DFT results

Crystal  Symmetry  Functional  Superconducting temperature by anisotropic Eliashberg theory [K]
SrN$_2$ (strontium diazenide)  I4/mmm  anisotropic Eliashberg theory in PBEsol  0.0
TiIn$_3$  I4/mmm  anisotropic Eliashberg theory in PBEsol  0.0
LiCoBeAl  P4mm  anisotropic Eliashberg theory in PBEsol  0.0
CaZnB$_2$  R3m  anisotropic Eliashberg theory in PBEsol  26.6
YbCd2  P63/mmc  anisotropic Eliashberg theory in PBEsol  0.0
Ti4Mo3Zn  Im-3m  anisotropic Eliashberg theory in PBEsol  12.1
ReBe$_4$Si  F$\bar{4}$3m  anisotropic Eliashberg theory in PBEsol  7.4
CaYPd$_2$  Fm$\bar{3}$m  anisotropic Eliashberg theory in PBEsol  0.0
NaLi4  I4/m  anisotropic Eliashberg theory in PBEsol  0.0
ScNi  Pm$\bar{3}$m  anisotropic Eliashberg theory in PBEsol  0.0
Ba2Al2GeSi  P-6m2  anisotropic Eliashberg theory in PBEsol  7.0
Li$_2$Mg$_3$As$_3$  I$\bar{4}$m2  anisotropic Eliashberg theory in PBEsol  0.7